trigonal W2NbTa3C3 in P3m1, #156, 25% unlike-species pairs, P3m1 ordering by hybrid DFT (HSE06) (remark: doubtful: it includes the strain energy of another functional's geometry) → energy per atom referenced to the P3m1-ordered phase with 0% unlike pairs -15.91 meV/atom